1. ZnSe(110)/CuBr(110) interface: r2SCAN+rVV10 with dielectric-dependent hybrid r2SCAN band edges (remark: not checked against measurements) valence-band offset (film minus the substrate) -0.36 eV, conduction-band offset (film minus the substrate) -0.28 eV
2. titanite-type CaGe2O5 (space group C2/c), electrons: HSE06 with spin–orbit coupling thermopower at 600 K for a doping level of 1e+18 cm⁻³ -450 uV/K, thermopower at 600 K for a doping level of 1e+19 cm⁻³ -256 uV/K, thermopower at 600 K for a doping level of 1e+20 cm⁻³ -95 uV/K
3. V4SnSiC2 (space group P-6m2): r²SCAN ε2 at 3 eV excluding the intraband (Drude) term 14, ε2 at 5 eV excluding the intraband (Drude) term 14
4. La-Pt-Cu compound La₈PtCu₂ (space group C2/m): r²SCAN second-order elastic constant C11 53.5 GPa, second-order elastic constant C12 38.2 GPa, second-order elastic constant C13 36.9 GPa, second-order elastic constant C22 53.1 GPa, second-order elastic constant C23 31.4 GPa, second-order elastic constant C33 57.4 GPa
5. rubidium silver tin chloride (Rb₃Ag₂SnCl₉) (space group P3̄m1): HSE06 theoretical minimum direct band gap 0.81 eV, theoretical Eg^SOC 0.55 eV, theoretical lowest direct bandgap including spin-orbit interaction 0.79 eV
6. Ga11O15N (space group P1): r²SCAN E_f -1.94 eV atom⁻¹
7. SnP₂N₄ (space group Cmm2): r2SCAN shifted to the HSE06 gap direct absorption onset at α = 1 μm⁻¹ 3.91 eV, theoretical absorption edge offset above Eg 0.08 eV, direct absorption onset at α = 10 μm⁻¹ 4.07 eV, coefficient of direct absorption for 589 nm light 0.00 per μm, ideal solar cell efficiency η (thickness L = 0.5 μm, direct absorption) 0.1 %
8. lead zirconium titanium oxide (Pb₃ZrTi₂O₉) (space group Cm), hole transport: HSE06 with spin–orbit coupling (PF/τ)_max (300 K) 7.0 ×10¹⁰ W/(m K² s), (PF/τ)_max (600 K) 18 ×10¹⁰ W/(m K² s), (PF/τ)_max (900 K) 29 ×10¹⁰ W/(m K² s)
9. lithium lanthanum technetium oxide (LiLaTc₂O₆) (space group R3): HSE06 atomic volume 11.6 Å³ per atom
10. rubidium tin chloride (Rb₂SnCl₆) (space group Fm3̄m): r2SCAN+rVV10 shear modulus G 10 GPa, modulus of elasticity 25 GPa
11. Sn6S5 (space group C2/m), -0.8% uniaxial strain along [001]: r²SCAN atomic volume 25.1 Å³ per atom
12. strontium platinum bromide (SrPtBr₆) (space group R3̄), at the lattice parameters of SrNiBr₆: PBEsol Hill-averaged shear modulus GH 11.63 GPa, E_Hill 31.84 GPa, C11 61.53 GPa, C12 33.58 GPa, C13 30.79 GPa
13. SrNb2O6 (space group C2/m), (20-1) surface, ending in O over Nb, from the bulk band edges: HSE06 surface EA 5.22 eV
14. Sr-Pd-Zn compound Sr₃Pd₈Zn (space group R3m): r²SCAN width of the hyperbolic frequency range 0.00 eV, average interband contribution to Im(ε) in the 800–2500 nm range 36
15. BaICl (space group Pnma): r2SCAN+rVV10 first-neighbor distance r(Ba–Cl) 3.14 angstrom, first-neighbor distance r(Ba–I) 3.58 angstrom
16. Ba2CaO2F2 (space group I4/mmm), (101) surface, ending in half a plane of CaO over F, from the bulk band edges: r²SCAN surface EA 0.42 eV
17. La₆Sb₂Te₃S (space group C2/m): r2SCAN+rVV10 second-order elastic constant C11 139 GPa, second-order elastic constant C12 18.8 GPa, second-order elastic constant C13 24.4 GPa, second-order elastic constant C22 104 GPa, second-order elastic constant C23 61.7 GPa, second-order elastic constant C33 97.0 GPa
18. strontium oxide (SrO₃) (space group Aea2), hole transport: HSE06 with spin–orbit coupling thermopower at 900 K for a doping level of 1e+18 cm⁻³ 737 uV/K, thermopower at 900 K for a doping level of 1e+19 cm⁻³ 539 uV/K, thermopower at 900 K for a doping level of 1e+20 cm⁻³ 342 uV/K, thermopower at 900 K for a doping level of 1e+21 cm⁻³ 160 uV/K
19. rubidium barium tantalum sulfide (RbBaTaS₄) (space group Pnma), (001) facet, outermost layer Ba, subsurface 2 S: r2SCAN+rVV10 half the trace of the surface stress tensor (tensile positive) 0.0 N/m
20. V3Ru2 (space group P4/mmm), +2% biaxial strain in the (110) plane: PBEsol (remark: doubtful) elastic strain energy 12.58 meV/atom
21. Al₂B₂P₃Sb (space group R3m): PET-MAD-S 1.6 (machine-learned potential) atomic volume 17.7 Å³ per atom
22. GdTaO₄(010)/PrBr₃(101̄0) interface: r2SCAN+rVV10 with HSE06 band edges (remark: 4f levels left out) valence-band offset (film minus the substrate) -1.51 eV, conduction-band offset (film minus the substrate) -0.216 eV
23. palladium gold silicide (Pd₅AuSi) (space group P4/mmm): r²SCAN incompressibility 174 GPa
24. strontium zinc tin selenide (SrZnSnSe₄) (space group Ama2): r2SCAN+rVV10 hole effective mass along [100] 0.64 mₑ, c-axis hole mass mh,c 1.1 mₑ, hole eff. mass (b direction) 2.6 mₑ